First-principles data

Ba2SrTe3 (Immm) by r2SCAN+rVV10 -> electrons per atom (filled shells, Ba 5p) 6.0, band centre from the valence band top (filled shells, Ba 5p) -12.55 eV, electrons per atom (filled shells, Te 5s) 1.9, band centre from the valence band top (filled shells, Te 5s) -9.41 eV, electrons per atom (filled shells, Te 5p) 5.4, band centre from the valence band top (filled shells, Te 5p) -1.06 eV
K3ReO2(CN)4 (P-1), n-type conduction by r2SCAN with spin–orbit coupling (remark: The electrons are so heavy that they may hop rather than move in bands, which the calculation assumes) -> highest power factor over relaxation time (300 K) 2.6 ×10¹⁰ W/(m K² s), highest power factor over relaxation time (600 K) 1.6 ×10¹⁰ W/(m K² s), highest power factor over relaxation time (900 K) 1.2 ×10¹⁰ W/(m K² s)
RaCrS2 (P4/nmm) by r2SCAN+rVV10 -> electrons per atom (filled shells, Cr 3d) 4.8, band centre from the Fermi level (filled shells, Cr 3d) -2.56 eV, electrons per atom (filled shells, S 3p) 5.1, band centre from the Fermi level (filled shells, S 3p) -3.80 eV
(100)-oriented ordered Hf0.5Zr0.5O2 surface (P2_1/c), outermost layer O, subsurface Zr, from the bulk band edges by DFT (r2SCAN) -> surface ionization energy 6.84 eV
RbSrNpCl6 (P-31c) by r2SCAN+rVV10 -> computed band gap 1.95 eV
LaCuSb2O5 (Pc) by r2SCAN+rVV10 -> formation energy -1.88 eV per atom
Cs2Li4BiAs (Pmm2) by r2SCAN+rVV10 -> electron density of states mass 0.23 m_e, effective density of conduction states at 300 K 2.7e+18 per cm³, distance to the next conduction band 0.56 eV, hole mass 0.43 m_e, hole density of states mass 1.0 m_e, effective density of valence states at 300 K 2.7e+19 per cm³
ScZr2Sn (P4/mmm) by DFT (r2SCAN) -> sizes of spin moments (with spin-orbit coupling, Zr) 0.22 μB
(100)-oriented V8MoGe surface (P2/m) by DFT (r2SCAN) -> work function 3.82 eV
Sr2Pd3Ge5 (Ibam) by DFT (r2SCAN) -> colour CIELAB (L*) 79, colour CIELAB (a*) 1, colour CIELAB (b*) 8, colour CIELAB (C*) 8
CsEuS2 (R-3m) by hybrid DFT (HSE06) -> computed band gap 1.06 eV
KBeGaAs2 (C2/m) by DFT (r2SCAN) -> electron density of states mass 0.44 m_e, effective density of conduction states at 300 K 7.2e+18 per cm³, distance to the next conduction band 0.07 eV, hole mass 0.52 m_e, hole density of states mass 1.9 m_e, effective density of valence states at 300 K 6.6e+19 per cm³
I-42d MgGeP2(110) on I-42d CuAlSe2(110) by hybrid DFT (HSE06) (remark: not checked against measurements) -> valence offset (film less substrate) -0.09 eV, conduction offset (film less substrate) -0.32 eV
(110)-oriented L10 VPt surface, 9.4 Å thin film by r2SCAN+SOC -> work function 4.72 eV
Sc2W4Si3C3 (C2/m) by DFT (r2SCAN) -> magnetic moment 0.00 μB per atom
Pd5AuSn4 (Immm) by DFT (r2SCAN) -> volume 19.2 Å³ per atom
Sr2MnWO6 (C2/m) by r2SCAN+U -> quadrupole coupling size (Mn) 5.97 MHz, highest NQR line (Mn) 1.69 MHz, field gradient Vzz (W) 3.07 ×10²¹ V/m², field gradient's asymmetry (W) 0.58
Sr4Bi3 (I-43d) by DFT (r2SCAN) -> electron phonon coupling lambda 0.46, three lowest branches share of lambda 23 %, superconducting temperature 0.31 K, superconducting temperature anisotropic 0.31 K, superconducting temperature by McMillan's formula 0.36 K, superconducting temperature by Allen and Dynes formula 0.37 K
V4AuAlC2 (P-6m2) by HISS -> computed band gap 0.00 eV
Ca4PbTe5 (I4/mmm) by hybrid DFT (HSE06) -> computed band gap 1.73 eV
Sc6Mn2Ga (Immm) by DFT (r2SCAN) -> magnetisation 0.25 T, spin polarisation at Fermi level -22 %
Ru2CoCu (R-3m) by DFT-PBEsol -> density of states within about 0.2 eV of the Fermi level 1.058 states/eV per atom, mean Fermi velocity 3.759 10⁵ m/s, spin polarisation near the Fermi level 5.40 %, shear modulus (Hill average) 133.2 GPa, Young's modulus (Hill average) 341.8 GPa, elastic constant C11 494.1 GPa
barium chromate(V) (Ba3Cr2O8) (C2), neutral missing Cr atom, Cr-rich regime by r2SCAN+U -> change of net moment -6 μB
Ir4Ga8B (I4_1/acd) by DFT (r2SCAN) -> field gradient Vzz (B) 2.68 ×10²¹ V/m², field gradient's asymmetry (B) 0.09, quadrupole coupling size (B) 2.63 MHz, highest NQR line (B) 1.32 MHz